Calculations on Y3ScS6 in R-3, No. 148 (T = 600 K) with r2SCAN meta-GGA yield a lattice thermal conductivity (kL) of 2.6 W/m·K, a kL (no isotope scattering) of 2.6 W/m·K, a phonon thermal conductivity κph in grains of size 100 nm of 1.8 W/m·K, a lattice contribution to the thermal diffusivity of 1.6 mm²/s, a volumetric specific heat at constant volume of 1.65 MJ/(m³ K) and a heat-capacity-weighted relative anharmonic linewidth (% of phonon frequency) of 3.0.